DFT results

At the r2SCAN + spin-orbit coupling level, p-type transport in trigonal Bi2TbLi3 (P-3m1, no. 164) (remark: The undoped crystal's own electrons and holes change the coefficient by 10 μV/K or more up to 10²⁰ per cm³ at 300 K, up to 10²⁰ at 600 K and up to 10²⁰ at 900 K, and the second set's often at heavier doping and lower temperature too. Those values, of which some even have their sign reversed, hang on the overlap, and on giving electrons and holes the same relaxation time. r2SCAN can close a real gap. In the DFT code and without spin-orbit coupling, HSE06 gives these bands a gap of 0.02 eV) shows a S at carrier concentration 1e+18 cm⁻³ and T = 900 K of -25 uV/K, a S at carrier concentration 1e+19 cm⁻³ and T = 900 K of -23 uV/K, a S at carrier concentration 1e+20 cm⁻³ and T = 900 K of -7 uV/K and a S at carrier concentration 1e+21 cm⁻³ and T = 900 K of 44 uV/K.
At the PBEsol level, the neutral point defect v_{Cr} in tetragonal Cr4Mo (I4/m, no. 87) (supercell of 25 atoms, under molybdenum-rich conditions) shows an E_form of 2.82 eV.
According to r2SCAN, epsilon-copper(I) antimonide has a square root of the a-axis mean-square displacement of Cu at 298 K of 0.105 Å, a u_rms(Cu) along b at 298 K of 0.118 Å, a root-mean-square displacement of copper along the c axis at 298 K of 0.147 Å, a square root of the a-axis mean-square displacement of Sb at 298 K of 0.096 Å, a u_rms(Sb) along b at 298 K of 0.087 Å and a root-mean-square displacement of antimony along the c axis at 298 K of 0.103 Å.
At the HSE06 level, orthorhombic AlSbSe3 (Cmc21, no. 36) shows a computed Eg (1L) of 2.26 eV.
At the r2SCAN level, monoclinic SnAlAu4 (C2/m, no. 12) shows a DOS at EF of 0.27 per eV per atom.
At the r2SCAN level, monoclinic V5TiC3 (C2/m, no. 12) shows a DOS at EF of 0.56 per eV per atom.
According to r2SCAN, tetragonal In4Zr3Li (P4/mmm, no. 123) has a Vzz(Li) of 0.02 ×10²¹ V/m².
According to BEEF-vdW, tetragonal InIrY2 (P4/mmm, no. 123) has an electronic DOS in a window of about ±0.2 eV centered on the Fermi energy of 0.606 states/eV per atom.
According to r2SCAN+rVV10 shifted to the HSE06 gap, orthorhombic LiSb2F7 (Pnma, no. 62) has an index of refraction for a-polarized light (589 nm) of 1.69, a refractive index for 589 nm light polarised parallel to the b-axis of 1.73 and a refractive index nc at 589 nm of 1.63.
According to r2SCAN, rhombohedral CrCaLi3N3 (R-3, no. 148) has a Vzz(N) of 1.31 ×10²¹ V/m², a (Vxx − Vyy)/Vzz at the N site of 0.82, a N quadrupolar coupling magnitude of 0.648 MHz and a highest N NQR frequency of 0.619 MHz.
At the r2SCAN level, cubic SnZn6Y12 (Im-3, no. 204) shows an yttrium 4d occupation number per atom of 2.2, an occupied Y 4d band centre relative to EF of -1.38 eV, a zinc 3d occupation number per atom of 9.9, an occupied Zn 3d band centre relative to EF of -7.44 eV, a tin 5s occupation number per atom of 1.4 and an occupied Sn 5s band centre relative to EF of -7.73 eV.
At the SevenNet-l3i5 (machine-learned potential) level, tetragonal Al5Ni3PtIr (P4mm, no. 99) (ε_biax = -1.2% in the (001) plane) shows an energy relative to the unstrained structure of 1.002 meV per atom and a direction-averaged in-plane stress σip (positive for tension) of -1.082 GPa.
According to r2SCAN, cubic CuPdHfMg (F-43m, no. 216) has a DOS at the Fermi level (SOC included) of 0.57 per eV per atom.
At the r2SCAN level, monoclinic Zn6Rh2Mg (C2/m, no. 12) shows a wavelength of the reflectance dip of 410 nm and a reflectance at the dip of 47 %.
According to r2SCAN, monoclinic Zn3RhY2 (Cm, no. 8) has a width of the hyperbolic frequency range of 0.00 eV and a mean imaginary dielectric constant ε₂ due to interband transitions at wavelengths of 800 to 2500 nm of 49.
According to diffusion Monte Carlo on cohesion (with LDA's fixed nodes), triclinic Be8Na6O11 (P-1, no. 2) has a cohesive energy E_coh from diffusion quantum Monte Carlo of 5.054 eV atom⁻¹.
At the HSE06 level, a random mixed crystal of (LaxLu1−x)2O3 (x = 0.896) (Ia-3, no. 206) shows a computed bandgap energy of 4.88 eV.
According to r2SCAN, BeHfN2 (P3m1) has an average volume per atom of 10.4 Å³/atom.
At the r2SCAN with HSE06 band edges level, the point defect B_{Si} in orthorhombic Ca3SiO (Imma, no. 74) (growth conditions giving the lowest defect formation energy) shows a formation energy with the Fermi level at midgap of 2.04 eV.
According to r2SCAN with HSE06 band edges, the point defect Cl_{S} in tetragonal Al2BiS4 (P4/nnc, no. 126) (remark: further charges may be stable) has a (+1/-1) CTL above the VBM of 2.51 eV and a (+1/-1) CTL below the CBM of 0.86 eV.
According to r2SCAN, orthorhombic Fe2GdAsN (Cmcm, no. 63) has a net spin moment of 0.00 μ_B/atom.
At the r2SCAN level, HfPN3 (C2/c) shows a mean net atomic charge of Hf from Bader analysis of 2.53 e, a mean net atomic charge of P from Bader analysis of 3.58 e and a mean net atomic charge of N from Bader analysis of -2.04 e.
According to HSE06, the (11-20) surface of ternary skutterudite Rh2Ge3Se3 (R-3) (ending in Se over Ge2Se2, from the bulk band edges) has an E_vac − E_VBM of 4.89 eV.
According to r2SCAN+rVV10, monoclinic EuTeO3I (P21/c, no. 14) has an E_above_hull of 0.0 meV per atom, an E_coh of 4.41 eV atom⁻¹, a D_calc of 6.23 g/cm³ and a formation energy per atom including spin-orbit coupling of -1.929 eV atom⁻¹.